Q: What does r²SCAN give for silver sulfide iodide (R3)?
A: The EFG V_zz (I) is -1.78 ×10²¹ V/m², the EFG asymmetry (I) is 0.00, the magnitude of C_Q(I) is 29.6 MHz and the highest pure quadrupole resonance frequency of iodine is 8.87 MHz.

Task: estimate the r²SCAN + spin-orbit coupling result for electrons in stannite Cu2ZnGeSe4 (I-42m) (remark: The undoped crystal's own electrons and holes change the coefficient by 10 μV/K or more up to 10¹⁸ per cm³ at 300 K, up to 10¹⁹ at 600 K and up to 10²⁰ at 900 K, and the second set's often at heavier doping and lower temperature too. Those values hang on the gap, and on giving electrons and holes the same relaxation time. r2SCAN usually makes a gap too narrow. HSE06 gives these bands a gap of 0.73 eV).
Answer: S (600 K, doping 1e+18 cm⁻³) -107 μV/K, S (600 K, doping 1e+19 cm⁻³) -160 μV/K and S (600 K, doping 1e+20 cm⁻³) -117 μV/K

Q: What does r²SCAN give for Zr₂Pt₃CuSi₄ (P-4m2)?
A: The mean atomic volume is 15.8 A^3/atom.

Task: estimate the r²SCAN+rVV10 result for Ba₂PdBi₅ (I4mm) (remark: metallic, and in good metals electrons carry most of the heat).
Answer: B/G 2.80, v_l 2.45 km/s, transverse elastic wave velocity v_t 1.21 km/s, mean sound velocity v_m 1.36 km/s, T_D 124 K and minimum lattice thermal conductivity κ_min 0.26 W/(m·K)

Q: What does r²SCAN+rVV10 give for Ti₂Se(100) with a Li(110) overlayer?
A: The ideal work of separation is 1.64 J/m2, the shortest distance across the interface is 2.54 Å and the work function difference (film minus the substrate) is -0.531 eV.

Q: What does r²SCAN+rVV10 give for RuP₂(101) with a BeO(10-10) overlayer?
A: The ideal work of separation is 0.68 J/m2, the shortest distance across the interface is 2.23 Å and the interface dipole potential step ΔV is -0.43 eV.

Q: What does HSE give for WRuPtPd (Pmmm)?
A: The lowest zone-centre optic mode frequency (negative when imaginary) is -31.60 1/cm.

Task: estimate the r²SCAN+U result for K₂Li₂PuO₄ (C2/m).
Answer: magnitude of C_Q(Li) 0.090 MHz and highest pure quadrupole resonance frequency of lithium 0.045 MHz